cubic BeF5Tl3 (Fm-3m, no. 225)
functional: r²SCAN+rVV10
formation energy: -2.44 eV/atom

tetragonal BeLi6O4 (P-4m2, no. 115)
functional: HSE06
calculated band gap: 6.80 eV

SrCdSi (P-6m2)
functional: PBE
density of states within about 0.2 eV of the Fermi level: 0.415 states/eV per atom
mean Fermi velocity: 4.270 10⁵ m/s
Drude plasma energy (mean over directions): 2.833 eV
Drude plasma energy (in the basal plane): 3.052 eV
Drude plasma energy (along c): 2.333 eV
resistivity times mean free path, ρλ (mean over directions): 29.77 10⁻¹⁶ Ω m²

cubic Ba2NbO6Ti (Fm-3m, no. 225)
functional: r2SCAN
formation energy: -3.28 eV/atom

orthorhombic Co5Ni2V (Pmmm, no. 47), double counting: fixed, kelvin: 600
functional: PBEsol+DMFT at 600 K with a fixed double counting
magnetic ions' share of the states at the poorer edge of the gap by DMFT, taken as 0 if there is no gap or a wide band sets it: 0.0 %

cubic OsTi (Pm-3m, no. 221), lattice fixed to that of HfOs
functional: AM05
calculated band gap: 0.00 eV
experimental value: unstrained OsTi (B2, Pm-3m): band gap 0 eV (a metal, no gap)

Ag2ZnCl6 (P1)
functional: r²SCAN+rVV10
magnetic moment: 0.00 μB/atom

CsNaPb2Te3 (R3m)
functional: r2SCAN
remark: without LO-TO splitting
highest zone-center phonon: 234 cm-1

Ti3Co3SiB2 (P-62m)
functional: r2SCAN
volume: 11.0 Å³/atom

spinel lithium tetrachlorozincate
functional: r²SCAN+rVV10
calculated band gap: 4.96 eV

cubic CdO (cadmium oxide) (Fm-3m, no. 225), -0.75% biaxial strain parallel to (111)
functional: PBEsol
lowest optical phonon at the zone centre (negative if imaginary): 256.7 cm⁻¹

NaBiGe2O6 (R3), compare: mixture
functional: RPBE
volume in RPBE: 11.49 Å³ per atom
formation energy in RPBE: -1.263 eV per atom

rhombohedral CoNi (R-3m, no. 166)
functional: PBEsol
formation energy: 0.01 eV/atom

monoclinic F5O4P3 (Cm, no. 8)
functional: r²SCAN+D4
magnetic moment: 0.00 μB/atom

GdFe4P12 (Im-3)
functional: r2SCAN
largest atomic moment: 7.01 μB
magnetisation: 0.31 T
size of the spin polarisation at Fermi level: 72 %
lead of parallel spins over the best other order: 16 meV per magnetic atom

Lu (P63/mmc), +2% uniaxial strain along [0001], other dimensions held
functional: PET-OMAD-S (machine-learned potential)
energy relative to the unstrained cell: 3.238 meV/atom
uniaxial stress, positive in tension: 1.887 GPa